First-principles data

Task: estimate the DFT-r2SCAN result for TiW in Cmmm.
Answer: energy above the ground-state hull 77 meV/atom, E_coh 6.30 eV per atom, Fermi-level density of states 1.13 per eV per atom, bare Sommerfeld coefficient 5.32 mJ/(mol K²), crystallographic density Dx 11.91 g/cc and formation energy per atom including spin-orbit coupling 0.034 eV per atom